Simulation summary

YNiSi<sub>3</sub> (yttrium nickel silicide) [Cmmm, no. 65]
functional: PBE
total magnetic moment: 0.00 μB/formula unit